According to DFT (r2SCAN), MgZr2Ga (P4/mmm) has a permittivity at 633 nm (ε1) of 0.54 and a permittivity at 633 nm (ε2) of 16. According to DFT (r2SCAN), Sc₃Au₄Zn₂ (C2/m, No. 12) has a permittivity at 633 nm (ε1) of -0.92 and a permittivity at 633 nm (ε2) of 16.